{"formula": "rhombohedral As2GeS4", "sg": "R-3m, No. 166", "xc": "DD-RSH-CAM", "calculated band gap [eV]": 0.9}